DFT results

- Sc2Zr2FeRuCo2 in I4mm: r²SCAN-L volume 15.9 Å³/atom
- Cu5AlP in P4/mmm: DFT (r2SCAN) formation energy -0.12 eV/atom
- KAg2AsO4 in I-42m: DFT (r2SCAN) quadrupole coupling size (O) 7.30 MHz, highest NQR line (O) 2.09 MHz
- Gd3PdAl3Ge2 in P-62m: DFT (r2SCAN) states at the Fermi level 0.37 per eV per atom
- Fe7Pt in Im-3m: DFT (r2SCAN) (remark: metallic, and in good metals electrons carry most of the heat) bulk over shear modulus 2.36, longitudinal sound speed 5.58 km/s, transverse sound speed 2.90 km/s, mean sound speed 3.25 km/s, Debye temperature 418 K, minimum lattice thermal conductivity 1.2 W/(m K)
- NaAu4Ga2 (10-2) surface in P21/c: r²SCAN+rVV10 work function 3.99 eV
- FeGe(BO3)2 in P-1: r²SCAN+U elastic constant (C44) 53.1 GPa, elastic constant (C55) 50.1 GPa, elastic constant (C66) 123 GPa, elastic constant (C14) -29.3 GPa, elastic constant (C15) 7.1 GPa, elastic constant (C16) -10.9 GPa
- CaAu2F8 in I422: DFT (r2SCAN) hole mass (in the ab plane) 3.0 m_e, hole mass (along c) 3.4 m_e
- BaGeF6 in R-3m: DFT (r2SCAN) gap slope with pressure 60.9 meV/GPa, calculated gap slope with log volume -2.98 eV, calculated least direct gap slope with log volume -3.34 eV, hydrostatic bulk modulus 49.0 GPa
- Ni14AlP in P4/mmm: DFT (r2SCAN) calculated band gap 0.00 eV
- CuAlGeTe4 in I-4: DFT (r2SCAN) powder d 226 pm/V, largest d with pump and harmonic polarised alike 309 pm/V, Miller ratio 0.173 pm/V
- Ca2AgRh3O8 in R3m: DFT (r2SCAN) distance to the next valence band of its spin 0.00 eV
- CoNi5Ti in I4mm: PET-OMat-S (machine-learned potential) (remark: without LO-TO splitting) highest zone-center phonon frequency 274 cm-1
- Ti4C2SnPb in P2/m: DFT (r2SCAN) bulk modulus 130 GPa
- PtCu7 in Fm-3m: DFT (r2SCAN) highest mode slope 3.5 cm-1/GPa, highest mode Gruneisen parameter 2.37, least Gruneisen parameter of modes from 50 cm-1 1.3, bulk modulus 177 GPa
- Lu4O in Pm-3m: DFT (PBEsol) volume 21.0 Å³/atom
- Zn2FeTaO6 in P21/m: r²SCAN+U largest spin moment within a sphere 4.02 μB, best other order less best altermagnet -8.7 meV per magnetic atom
- Pb2Sn2SeS3 in Cmmm: DFT (PBEsol) volume 25.4 Å³/atom
- K2AgAu2 in Immm: r²SCAN+rVV10 shear modulus 17 GPa, Young's modulus 46 GPa
- HfAg3Zn12 in P4/mmm: DFT (r2SCAN) states at the Fermi level 0.23 per eV per atom
- La3Ni6Zn5 in Immm: DFT (r2SCAN) elastic constant (C11) 165 GPa, elastic constant (C12) 67.5 GPa, elastic constant (C13) 85.1 GPa, elastic constant (C22) 114 GPa, elastic constant (C23) 63.6 GPa, elastic constant (C33) 132 GPa
- Y2CoNiSn4 in Pm: DFT (r2SCAN) mean Bader charge (Y) 1.66 e, mean Bader charge (Co) -0.65 e, mean Bader charge (Ni) -0.78 e, mean Bader charge (Sn) -0.47 e
- Ti6Co5Ir in Immm: r²SCAN+SOC magnetic hardness parameter 1.24, bound on the energy product 28 kJ/m³, spin magnetisation 0.38 T
- CsYCrCl6 in C2: hybrid DFT (HSE06) sizes of the largest moments within atomic spheres (Cr) 3.46 μB